- Sc5Pb3 [P63/mcm, hexagonal]: SCAN unit cell volume 382.9 Å³, number of formula units Z 2, volume per atom 23.93 Å³
- LiY2RuO6 [C2/m, monoclinic]: r2SCAN meta-GGA unit-cell volume (Z = 2) 227.2 Å³, volume per atom 11.36 Å³
- MgVO2 [C2/m, monoclinic]: r²SCANh unit cell volume 459.4 Å³, number of atoms in the cell 48
- Ca6NbO8 [Fm-3m, cubic]: r2SCAN meta-GGA unit cell volume 855.6 Å³, number of formula units Z 4, volume per atom 14.26 Å³
- TlSnF3 [Pm-3m, cubic]: r2SCAN meta-GGA unit cell volume 100.7 Å³, number of atoms in the cell 5
- Ag2CdSiS2Se2 [P1, triclinic]: r2SCAN meta-GGA unit cell volume (8 atoms) 190.7 Å³
- B2 nickel monoaluminide [Pm-3m, cubic]: r2SCAN meta-GGA cell volume 23.42 Å³, number of formula units Z 1
- K2Mo3S4 [R-3, rhombohedral]: r2SCAN meta-GGA cell volume V (hexagonal axes, Z = 6) 1230 Å³
- CsYSc4Zr2N8 [P63/mmc]: r2SCAN meta-GGA cell volume (Z = 2) 427.2 Å³
- Y3Au3Ag3Al2Ga [Imm2]: r2SCAN meta-GGA volume of the unit cell (24 atoms) 469.6 Å³
- In3Al3Sb4As2 [Cm, monoclinic]: MACE-MPA-0+D3(BJ) (machine-learned potential) cell volume V 705.3 Å³, number of formula units Z 2, volume per atom 29.39 Å³
- ordered Mg0.25Zn0.75O [P-43m, cubic]: PET-MAD-S 1.6+D3(BJ) (machine-learned potential) unit cell volume 93.43 Å³, number of atoms in the cell 8
- WMnFeAl [F-43m, cubic]: MACE-MPA-0 (machine-learned potential) cell volume V (Z = 4) 203.6 Å³
- TiNi3 [Fmmm, orthorhombic]: vdW-DF3-opt2 conventional cell volume (16 atoms) 183.7 Å³
- NaSr2Ta3O9 [P-3m1, trigonal]: r2SCAN meta-GGA unit-cell volume 192.6 Å³, number of formula units Z 1
- KRbAu2 [Fm-3m, cubic]: PET-OMAD-S (machine-learned potential) volume of the conventional unit cell 496.1 Å³, number of formula units Z 4